Simulation summary

compound & symmetry & method & conventional cell volume (hexagonal axes, Z = 3) [Å³] \\
\hline
ZnInAlSe$_{4}$ & R3m & r2SCAN+rVV10 & 514.7 \\